We ran r²SCAN on Y3MgAl2 (P4/mmm) and found that its free-carrier plasma frequency is 2.77 eV, its Fermi velocity vF (rms) is 3.74 ×10⁵ m/s, its interconnect figure of merit ρλ is 25.7 ×10⁻¹⁶ Ω m², its plasma frequency along the direction where it is lowest is 2.45 eV, its max. plasma freq. is 2.92 eV and its resistivity–mean free path product along the best axis is 22.3 ×10⁻¹⁶ Ω m². When cubic perovskite lanthanum manganite is calculated with r2SCAN+U, the free-carrier plasma frequency is 3.43 eV, the Fermi velocity vF (rms) is 7.31 ×10⁵ m/s, the interconnect figure of merit ρλ is 32.5 ×10⁻¹⁶ Ω m² and the transport spin polarization Pt is 100 %. When SrCoGe2 (R-3m) is calculated with r²SCAN, the free-carrier plasma frequency is 4.25 eV, the Fermi velocity vF (rms) is 4.98 ×10⁵ m/s, the interconnect figure of merit ρλ is 15.5 ×10⁻¹⁶ Ω m², the plasma frequency along the direction where it is lowest is 2.94 eV, the max. plasma freq. is 4.78 eV and the resistivity–mean free path product along the best axis is 12.8 ×10⁻¹⁶ Ω m². When NbVW6 (P4/mmm) is calculated with r²SCAN, the free-carrier plasma frequency is 6.80 eV, the Fermi velocity vF (rms) is 8.50 ×10⁵ m/s, the interconnect figure of merit ρλ is 9.80 ×10⁻¹⁶ Ω m², the plasma frequency along the direction where it is lowest is 6.76 eV, the max. plasma freq. is 6.89 eV and the resistivity–mean free path product along the best axis is 9.57 ×10⁻¹⁶ Ω m². We ran r²SCAN on Hf4FeRh3 (P4/mmm) and found that its free-carrier plasma frequency is 4.55 eV, its Fermi velocity vF (rms) is 4.69 ×10⁵ m/s, its interconnect figure of merit ρλ is 11.8 ×10⁻¹⁶ Ω m², its plasma frequency along the direction where it is lowest is 1.81 eV, its max. plasma freq. is 5.43 eV and its resistivity–mean free path product along the best axis is 8.47 ×10⁻¹⁶ Ω m². We ran r2SCAN+rVV10 on K3Ce3SnSe8 (R-3m) and found that its free-carrier plasma frequency is 1.20 eV, its Fermi velocity vF (rms) is 1.24 ×10⁵ m/s, its interconnect figure of merit ρλ is 113 ×10⁻¹⁶ Ω m², its plasma frequency along the direction where it is lowest is 0.25 eV, its max. plasma freq. is 1.45 eV and its resistivity–mean free path product along the best axis is 76.8 ×10⁻¹⁶ Ω m². When FeRh4ZnGa2 (P4/mmm) is calculated with r²SCAN, the free-carrier plasma frequency is 4.43 eV, the Fermi velocity vF (rms) is 8.10 ×10⁵ m/s, the interconnect figure of merit ρλ is 21.9 ×10⁻¹⁶ Ω m², the plasma frequency along the direction where it is lowest is 4.17 eV, the max. plasma freq. is 4.56 eV and the resistivity–mean free path product along the best axis is 20.1 ×10⁻¹⁶ Ω m². We ran r²SCAN on CaMoNiP2 (I-4m2) and found that its free-carrier plasma frequency is 3.32 eV, its Fermi velocity vF (rms) is 4.16 ×10⁵ m/s, its interconnect figure of merit ρλ is 18.8 ×10⁻¹⁶ Ω m², its plasma frequency along the direction where it is lowest is 2.99 eV, its max. plasma freq. is 3.48 eV and its resistivity–mean free path product along the best axis is 17.6 ×10⁻¹⁶ Ω m².